compound  space group  method  result
Al2 O7 Rb2 Sb2  No. 164  DFT-r2SCAN  depth of the electron polaron state below the conduction band minimum 1.23 eV; electron self-trapping energy 0.30 eV
alpha-Zn2V2O7  -  DFT-r2SCAN  depth of the electron polaron state below the conduction band minimum 0.88 eV; electron self-trapping energy 0.33 eV; depth of the self-trapped electron level on V 0.88 eV
Ca2 Hf7 O16  No. 148  DFT-r2SCAN  depth of the electron polaron state below the conduction band minimum 2.28 eV; electron self-trapping energy 1.08 eV